Computed values

- InGa3Al2Sb6 [No. 8]: r2SCAN+SOC volume of the unit cell 721.4 Å³, number of formula units Z 2
- C4N4S4Cl2 [Pbca]: r2SCAN+rVV10 volume of the unit cell 944.2 Å³, number of atoms in the cell 56
- Cr2AlNbSe6 [No. 146]: MACE-MPA-0 (machine-learned potential) volume of the unit cell (hexagonal axes, 30 atoms) 633.1 Å³
- Pb4GeSn3 [Cm]: MACE-MPA-0 (machine-learned potential) volume of the unit cell 598.3 Å³, number of formula units Z 2
- CaLaCu4 [No. 191]: r2SCAN meta-GGA volume of the unit cell 120.5 Å³, number of formula units Z 1
- Ba [No. 229]: DFT (PBEsol) volume of the unit cell 117.4 Å³, number of atoms in the cell 2
- AlCrV2O6 [No. 146]: HSE06 hybrid DFT volume of the unit cell (hexagonal axes, Z = 3) 286.8 Å³
- LiBH4 [No. 216]: r2SCAN meta-GGA volume of the unit cell 198.7 Å³, number of atoms in the cell 24
- CdHgTe2 [No. 123]: DFT (PBE) volume of the unit cell 115.4 Å³, number of atoms in the cell 4, volume per atom 28.85 Å³
- Ba3Fe2S6 [No. 139]: DFT (PBEsol) (remark: not the ground state) volume of the unit cell (22 atoms) 523.7 Å³, volume per atom 23.80 Å³
- Ca4CuO5 [No. 87]: DFT (PBEsol) volume of the unit cell 253.3 Å³, number of atoms in the cell 20, volume per atom 12.67 Å³
- MoZn7 [No. 225]: r2SCAN meta-GGA volume of the unit cell 456.7 Å³, number of formula units Z 4
- MnTe2 [No. 205]: rev-vdW-DF2 volume of the unit cell (12 atoms) 287.4 Å³
- NOF3 [R3m]: r2SCAN+rVV10 volume of the unit cell (hexagonal axes) 207.8 Å³, number of atoms in the cell 15
- vacancy-ordered double perovskite Cs2ZrBr6: PET-OMat-S+D3(BJ) (machine-learned potential) volume of the unit cell (36 atoms) 1292 Å³
- Cs2Ni2Mo3O12 [No. 198]: r2SCAN+U volume of the unit cell 1251 Å³, number of formula units Z 4, volume per atom 16.46 Å³